{"compound": "WMoSeS3", "space_group": "P3m1", "system": "at 300 K", "method": "r²SCAN+rVV10", "frequency below which heat is carried (50%) [cm-1]": 96, "frequency below which heat is carried (90%) [cm-1]": 142}
{"compound": "CsCaP₃O₉", "space_group": "#62", "system": "at 300 kelvin", "method": "r2SCAN", "frequency below which heat is carried (90%) [cm-1]": 345}
{"compound": "Er₂SiO₄S", "space_group": "#64", "system": "at 300 kelvin", "method": "r2SCAN", "frequency below which heat is carried (50%) [cm-1]": 53, "frequency below which heat is carried (90%) [cm-1]": 221}
{"compound": "Ag₃GeP₇", "space_group": "#11", "system": "at 300 kelvin", "method": "r2SCAN", "frequency below which heat is carried (50%) [cm-1]": 35, "frequency below which heat is carried (90%) [cm-1]": 104}